Computed values

With r²SCAN+rVV10, we obtain for platinum diselenide (0001) on YGe(001) a W_sep of 0.91 J/m2, a shortest nearest-neighbor distance across the interface of 2.42 angstrom and a CPD of 1.68 eV.

With r²SCAN+rVV10, we obtain for Co3RhTe8 (C2/m) an avg. Bader charge (Co) of 0.10 e, an avg. Bader charge (Rh) of -0.26 e and an avg. Bader charge (Te) of 0.00 e.

Calculations on Zr2TiPd4As4 (Pm) with r2SCAN yield an average volume per atom of 17.8 Å³ per atom.

Calculations on S(As) in BaGa2As2 (P21/c) (site 4e at 0.29 0.11 0.97) with r²SCAN+rVV10 with HSE06 band edges (remark: further charges may be stable) yield a ZPL energy for hole capture by the -1 charge state of 1.19 eV, a reorganization energy for hole capture by the q = -1 defect of 0.73 eV, an average phonon energy for hole capture in charge state -1 of 13 meV, a lower bound on the HR factor for hole capture at charge -1 of 58.0, a classical barrier ΔEb for non-radiative hole capture in the -1 charge state of 0.07 eV and an emission peak energy for radiative hole capture in charge state -1 of 0.47 eV.